When CsAu3Se2 [C2/m] is calculated with PET-MAD-S 1.6 (machine-learned potential), the cell volume is 366.2 Å³ and the number of atoms in the cell is 12. We ran r2SCAN on orthorhombic Mo2 Nd1 O8 Rb1 [Pbcn, no. 60] and found that its cell volume (48 atoms) is 816.0 Å³ and its volume per atom is 17.00 Å³. When Mg2VWO6 [P21/c] is calculated with r2SCAN+U, the cell volume is 205.0 Å³, the number of formula units Z is 2 and the volume per atom is 10.25 Å³. When monoclinic Mg12 S10 Se1 Te1 [C2, no. 5] is calculated with r2SCAN, the cell volume is 1140 Å³, the number of formula units Z is 2 and the volume per atom is 23.76 Å³. We ran r2SCAN on tetragonal Ag1 Ti2 [I4/mmm, no. 139] and found that its cell volume is 102.5 Å³ and its number of atoms in the cell is 6. We ran r2SCAN+rVV10 on CaAl2S4 [R-3m] and found that its cell volume (hexagonal axes) is 465.4 Å³, its number of formula units Z is 3 and its volume per atom is 22.16 Å³. We ran HSE06 on rhombohedral Cd3 Mg2 Se1 Te4 [R3m, no. 160] and found that its cell volume (hexagonal axes) is 999.4 Å³ and its number of formula units Z is 3. When tetragonal Br1 I1 Li4 O1 [I4mm, no. 107] is calculated with PBEsol, the cell volume is 230.3 Å³ and the number of formula units Z is 2. When rhombohedral Sb [R-3m, no. 166] is calculated with PBE+D3(BJ), the cell volume (hexagonal axes) is 178.7 Å³ and the number of atoms in the cell is 6. We ran PBEsol+D3 on monoclinic Li1 Na1 O2 [Cm, no. 8] and found that its cell volume is 81.01 Å³, its number of formula units Z is 2 and its volume per atom is 10.13 Å³. We ran r2SCAN+rVV10 on BeNiHfS4 [R-3m] and found that its cell volume (hexagonal axes, 42 atoms) is 781.2 Å³ and its volume per atom is 18.60 Å³. We ran MACE-MPA-0 (machine-learned potential) on TiNiSi3 [Cmmm] and found that its cell volume (20 atoms) is 288.4 Å³.